| Formula | Symmetry | Functional | Remark | Result |
|---|---|---|---|---|
| trigonal Ba$_{3}$CaMg$_{5}$Bi$_{6}$ | P31m | r2SCAN | - | magnetic moment per formula unit 0.00 μB |
| L11 CuNi | - | r²SCAN+rVV10 | doubtful | total magnetic moment per formula unit 0.41 μB |
| RbNaPrNbO5 | P4/nmm | r2SCAN | 4f moments left out | total magnetic moment 0.00 μB/formula unit |
| Cr2Se3O9 | P63/m | PBE+U | - | net moment 0.00 μB/formula unit |
| PbSnO4 | Pbcn | r2SCAN | - | total spin moment per formula unit 0.00 μB |
| tetragonal Ru$_{2}$USi$_{2}$ | #139 | HSE06 | not the ground state | net magnetic moment 2.55 μB/formula unit |
| HBO2 | P212121 | r²SCAN+rVV10 | - | total spin moment per formula unit 0.00 μB |
| orthorhombic K$_{2}$IrBrF$_{5}$ | Cmcm | r2SCAN | the magnetic order is undecided | total spin moment 0.00 μB per formula unit |